crystal; symmetry; functional; result
scandium nickel silicide ScNiSi; Pnma; DFT (PBE); volume of the conventional unit cell (12 atoms) 178.9 Å³
CaMgGa2Al; I-4m2; r2SCAN meta-GGA; volume of the conventional unit cell (Z = 2) 208.5 Å³
Rb2PdF3Cl; Amm2; SevenNet-l3i5 (machine-learned potential); "volume of the conventional unit cell 344.4 Å³; number of atoms in the cell 14"
yttrium scandium oxide YScO3; R-3; DFT-LDA; "volume of the conventional unit cell (hexagonal axes) 372.0 Å³; number of formula units Z 6; volume per atom 12.40 Å³"
indium tin iodide In6SnI8; R-3; r2SCAN+rVV10; "volume of the conventional unit cell (hexagonal axes, 45 atoms) 1827 Å³; volume per atom 40.60 Å³"
calcium silver mercury telluride Ca7Ag16HgTe16; C2; DFT (PBEsol); "volume of the conventional unit cell 2092 Å³; number of formula units Z 2"
yttrium palladium arsenide YPd7As2; I4/mmm; r2SCAN meta-GGA; "volume of the conventional unit cell (Z = 2) 338.8 Å³; volume per atom 16.94 Å³"
Pb2Pd3Al intermetallic; R-3m; DFT (PBE); "volume of the conventional unit cell (hexagonal axes) 348.3 Å³; number of formula units Z 3"
gallium sulfide GaS; C2/m; PET-OMAD-S+D3(BJ) (machine-learned potential); volume of the conventional unit cell (24 atoms) 481.1 Å³
CsCu2NbTe4; Ama2; r2SCAN+rVV10; "volume of the conventional unit cell 1023 Å³; number of formula units Z 4"
lithium manganese fluoride LiMnF4; P2_1/c; r2SCAN meta-GGA; "volume of the conventional unit cell (Z = 2) 130.2 Å³; volume per atom 10.85 Å³"
B6P; R-3m; PET-OMat-S (machine-learned potential); "volume of the conventional unit cell (hexagonal axes) 368.1 Å³; number of formula units Z 6"
zirconium tantalum niobium nitride Zr2TaNbN4; Pmm2; r2SCAN+rVV10; "volume of the conventional unit cell 90.48 Å³; number of formula units Z 1"
tungsten oxide WO3; P6_3/m; r2SCAN+U; "volume of the conventional unit cell (Z = 6) 369.8 Å³; volume per atom 15.41 Å³"
calcium iodide CaI2; P6_3mc; DFT-LDA; "volume of the conventional unit cell (Z = 2) 223.4 Å³; volume per atom 37.23 Å³"
CaB2O4; Pbcn; r2SCAN meta-GGA; "volume of the conventional unit cell (Z = 4) 307.4 Å³; volume per atom 10.98 Å³"